Calculated properties

formula & space group & theory & VBM-referenced center of mass of the occupied Br 4p partial DOS [eV] & occupation n_3p per Cl atom & VBM-referenced center of mass of the occupied Cl 3p partial DOS [eV] \\
\hline
Cs2NpBr2Cl4 & I4/mmm, no. 139 & r2SCAN+U & -1.00 & 5.4 & -1.62 \\